DFT results

CsKLa2Th2Ti2O12 [Pmma]
functional: r2SCAN
unit cell volume: 628.8 Å³
number of formula units Z: 2

In2GaP3 [P1]
functional: PBEsol
unit cell volume (12 atoms): 282.2 Å³